Simulation summary

DFT (r2SCAN) gives rock-salt lithium iodide a cell volume (8 atoms) of 215.6 Å³.
DFT (PBE) predicts that Na3BiSe3 (space group P2_13) has a unit cell volume of 736.5 Å³, a number of atoms in the cell of 28 and a volume per atom of 26.30 Å³.
rVV10 predicts that CuGa2S4 (space group P-3m1) has a conventional cell volume of 143.0 Å³ and a number of atoms in the cell of 7.
PET-OMat-S (machine-learned potential) predicts that Na3ZnCl5 (space group I4/mcm) has a unit-cell volume (36 atoms) of 873.8 Å³.
DFT (r2SCAN) predicts that Hf3Al4B2 (space group R32) has a unit cell volume (hexagonal axes, 27 atoms) of 409.4 Å³.
mBEEF gives C40 vanadium disilicide (space group P6_222) a unit cell volume (Z = 3) of 111.4 Å³.
r²SCAN+rVV10 predicts that Y2Zn2Se5 (space group P-4m2) has a cell volume V of 431.5 Å³ and a number of formula units Z of 2.
DFT (r2SCAN) gives NdMnSbO (space group P4/nmm) a volume of the unit cell of 167.4 Å³ and a number of formula units Z of 2.
DFT (r2SCAN) predicts that NaSn2As2 (space group R-3m) has a unit cell volume (hexagonal axes) of 388.4 Å³ and a number of atoms in the cell of 15.
DFT (LDA) predicts that CdHg3ZnS5 (space group R3m) has a unit cell volume (hexagonal axes) of 702.6 Å³ and a number of atoms in the cell of 30.
hybrid DFT (HSE06) predicts that InAl2B2N5 (space group Imm2) has a volume of the unit cell of 182.4 Å³, a number of atoms in the cell of 20 and a volume per atom of 9.120 Å³.
DFT (PBEsol) gives Cu2Al2GeO6 (space group C2/m) a cell volume (22 atoms) of 241.5 Å³.
DFT (PBE) gives PdPt3Ge4 (space group Pm) a volume of the conventional unit cell of 134.5 Å³, a number of atoms in the cell of 8 and a volume per atom of 16.81 Å³.
DFT (PBEsol) gives Li2HgTe2 (space group I4/mmm) a conventional cell volume of 292.8 Å³ and a number of atoms in the cell of 10.
MS-B86bl predicts that PdSiS (space group Pca21) has a unit cell volume (Z = 4) of 196.2 Å³.
DFT (r2SCAN) predicts that Ti2PtGa (space group P4/mmm) has a cell volume (4 atoms) of 62.12 Å³.